Calculated properties

Crystal, Symmetry, Theory, Result, expt.
rubidium tetrachlorogallate, #62, HSE06, theoretical minimum direct band gap 6.06 eV; bandgap calculated with spin–orbit coupling (SOC) 6.05 eV, -
In5AlCl8, F-43m, HSE06, theoretical minimum direct band gap 4.00 eV; bandgap calculated with spin–orbit coupling (SOC) 3.76 eV, -
silicon mononitride, #58, r2SCAN, theoretical minimum direct band gap 2.70 eV, -
Tutton salt K2Ni(SO4)2·6H2O, -, HSE06, theoretical minimum direct band gap 6.47 eV, -
AgZn2InS4, #82, r2SCAN, theoretical minimum direct band gap 1.43 eV, -
AcCuSbH, #156, HSE06, theoretical minimum direct band gap 1.71 eV; bandgap calculated with spin–orbit coupling (SOC) 0.66 eV; theoretical Eg^dir (with SOC) 1.49 eV, -
La4AuO4I3, #38, r2SCAN+rVV10, theoretical minimum direct band gap 3.15 eV; bandgap calculated with spin–orbit coupling (SOC) 2.71 eV, -
Li2Tl2SnTe4, #42, r2SCAN+rVV10, theoretical minimum direct band gap 0.98 eV, -
Na5Au3Hf4O12, C2/m, HSE06, theoretical minimum direct band gap 3.39 eV; bandgap calculated with spin–orbit coupling (SOC) 3.17 eV, -
Ba3La3Ti4NbO18, R3m, r2SCAN, theoretical minimum direct band gap 2.95 eV, -
orthorhombic antimony selenide, -, "r2SCAN, corrected for spin-orbit coupling", theoretical minimum direct band gap 1.12 eV, "smallest direct gap = 1.17 eV (orthorhombic, 298 K)"
larnite (dicalcium silicate), -, HSE06, theoretical minimum direct band gap 6.74 eV, -
CsTaOCl4, #5, HSE06, theoretical minimum direct band gap 4.39 eV; bandgap calculated with spin–orbit coupling (SOC) 4.20 eV; theoretical Eg^dir (with SOC) 4.31 eV, -
Cs2CuAmCl6, Fm-3m, HSE06, theoretical minimum direct band gap 1.23 eV, -
MgScInS4, #13, HSE06, theoretical minimum direct band gap 2.61 eV; bandgap calculated with spin–orbit coupling (SOC) 2.60 eV, -
CaPtO3, #63, HSEsol, theoretical minimum direct band gap 3.32 eV, -
Pb2BeSi2O7, #113, HSE06, theoretical minimum direct band gap 4.76 eV, -
Mg3Te2Se, Cc, HSEsol, theoretical minimum direct band gap 3.13 eV; bandgap calculated with spin–orbit coupling (SOC) 2.90 eV; calculated density 3.70 g/cm^3; energy above the lowest-energy combination of other phases 20 meV atom⁻¹, -
NiInCr4Se8, F-43m, r2SCAN, theoretical minimum direct band gap 0.51 eV, -
KTlGeTe5, #140, HSE06, theoretical minimum direct band gap 0.37 eV; bandgap calculated with spin–orbit coupling (SOC) 0.26 eV, -
Rb3Ac2PuO6, C2/m, r2SCAN, theoretical minimum direct band gap 0.80 eV; bandgap calculated with spin–orbit coupling (SOC) 0.58 eV, -
SrAs2O6, #162, HSE06, theoretical minimum direct band gap 5.87 eV; bandgap calculated with spin–orbit coupling (SOC) 5.60 eV, -
Ce2Ac2O7, #227, r2SCAN, theoretical minimum direct band gap 2.56 eV; bandgap calculated with spin–orbit coupling (SOC) 2.40 eV, -
BaPbTi2O6, #99, r2SCANh, theoretical minimum direct band gap 3.47 eV; calculated density 7.04 g/cm^3, -